Simulation summary

Within r2SCAN, the complex formed by a silicon-on-nitrogen antisite and silicon-site phosphorus in beta-Si₃N₄ (remark: P_Si–Si_N(0) can rearrange into a lower defect; P_Si–Si_N(-1) can rearrange into a lower defect; P_Si–Si_N can rearrange into a lower defect) is found to have a charge-state transition level (0/1-) referenced to the VBM of 1.79 eV.